First-principles data

| crystal | space group | method | remark | result |
|---|---|---|---|---|
| Cu$_{3}$BSe$_{4}$ | I-42m | HSEsol | - | total magnetic moment 0.68 μB/formula unit |
| V$_{2}$Mo$_{2}$O$_{11}$ | C2/m | r2SCAN+rVV10 | - | total spin moment 0.00 μB/formula unit |
| Sr$_{2}$V$_{2}$O$_{5}$ | Pmmm | PBEsol | another spin order may be lower | magnetic moment per formula unit 0.71 μB |
| Au$_{2}$Ni$_{2}$TeO$_{6}$ | C2/m | r2SCAN | not the ground state | net magnetic moment per formula unit 4.00 μB |